Computed values

r2SCAN+SOC gives n-type conduction in K2PtC2 (space group #164) (remark: The undoped crystal's own electrons and holes change the coefficient by 10 μV/K or more up to 10¹⁸ per cm³ at 600 K and up to 10¹⁹ at 900 K, and the second set's often at heavier doping and lower temperature too. Those values hang on the gap, and on giving electrons and holes the same relaxation time. r2SCAN usually makes a gap too narrow. HSE06 gives these bands a gap of 1.32 eV) a 900 K Seebeck coefficient when doped to 1e+18 carriers per cubic centimeter of -164 μV/K, a 900 K Seebeck coefficient when doped to 1e+19 carriers per cubic centimeter of -388 μV/K, a 900 K Seebeck coefficient when doped to 1e+20 carriers per cubic centimeter of -234 μV/K and a 900 K Seebeck coefficient when doped to 1e+21 carriers per cubic centimeter of -79 μV/K.
r2SCAN+SOC predicts that n-type conduction in InAl7N8 (space group #8) has a 900 K Seebeck coefficient when doped to 1e+18 carriers per cubic centimeter of -482 μV/K, a 900 K Seebeck coefficient when doped to 1e+19 carriers per cubic centimeter of -287 μV/K and a 900 K Seebeck coefficient when doped to 1e+20 carriers per cubic centimeter of -117 μV/K.
HSE06+SOC predicts that p-type carriers in spinel HgAl2Se4 has a 900 K Seebeck coefficient when doped to 1e+18 carriers per cubic centimeter of 733 μV/K, a 900 K Seebeck coefficient when doped to 1e+19 carriers per cubic centimeter of 537 μV/K, a 900 K Seebeck coefficient when doped to 1e+20 carriers per cubic centimeter of 340 μV/K and a 900 K Seebeck coefficient when doped to 1e+21 carriers per cubic centimeter of 148 μV/K.
HSE06+SOC predicts that n-type conduction in Al3BC (space group #194) has a 900 K Seebeck coefficient when doped to 1e+18 carriers per cubic centimeter of -559 μV/K, a 900 K Seebeck coefficient when doped to 1e+19 carriers per cubic centimeter of -395 μV/K, a 900 K Seebeck coefficient when doped to 1e+20 carriers per cubic centimeter of -208 μV/K and a 900 K Seebeck coefficient when doped to 1e+21 carriers per cubic centimeter of -85 μV/K.
r2SCAN+SOC predicts that p-type carriers in Na2Cd(SO4)2 (sodium cadmium sulfate) (space group #15) has a 900 K Seebeck coefficient when doped to 1e+18 carriers per cubic centimeter of 794 μV/K, a 900 K Seebeck coefficient when doped to 1e+19 carriers per cubic centimeter of 595 μV/K, a 900 K Seebeck coefficient when doped to 1e+20 carriers per cubic centimeter of 397 μV/K and a 900 K Seebeck coefficient when doped to 1e+21 carriers per cubic centimeter of 198 μV/K.
r2SCAN+SOC predicts that p-type carriers in Ba6Sc2W3O18 (space group #166) has a 900 K Seebeck coefficient when doped to 1e+18 carriers per cubic centimeter of 864 μV/K, a 900 K Seebeck coefficient when doped to 1e+19 carriers per cubic centimeter of 666 μV/K, a 900 K Seebeck coefficient when doped to 1e+20 carriers per cubic centimeter of 467 μV/K and a 900 K Seebeck coefficient when doped to 1e+21 carriers per cubic centimeter of 268 μV/K.
HSE06+SOC gives n-type conduction in Cu3ScS3 (space group #148) a 900 K Seebeck coefficient when doped to 1e+18 carriers per cubic centimeter of -756 μV/K, a 900 K Seebeck coefficient when doped to 1e+19 carriers per cubic centimeter of -558 μV/K, a 900 K Seebeck coefficient when doped to 1e+20 carriers per cubic centimeter of -361 μV/K and a 900 K Seebeck coefficient when doped to 1e+21 carriers per cubic centimeter of -172 μV/K.
HSE06+SOC predicts that n-type conduction in LiBiO2 (space group #72) has a 900 K Seebeck coefficient when doped to 1e+18 carriers per cubic centimeter of -674 μV/K, a 900 K Seebeck coefficient when doped to 1e+19 carriers per cubic centimeter of -476 μV/K, a 900 K Seebeck coefficient when doped to 1e+20 carriers per cubic centimeter of -279 μV/K and a 900 K Seebeck coefficient when doped to 1e+21 carriers per cubic centimeter of -94 μV/K.